Simulation summary

PBEsol gives Ga2Al2SbAs3 (Fmm2) a volume of the unit cell of 775.7 Å³ and a number of formula units Z of 4.
Stillinger-Weber (force field) gives zinc-blende ZnS (F-43m) a cell volume of 158.0 Å³ and a number of formula units Z of 4.
r2SCAN+rVV10 gives trigonal Fe3ICl5 (No. 157) a volume of the unit cell of 210.3 Å³ and a number of atoms in the cell of 9.
PBEsol predicts that tetragonal Cs2SeCl2Br4 (No. 139) has a volume of the unit cell of 586.1 Å³, a number of formula units Z of 2 and a volume per atom of 32.56 Å³.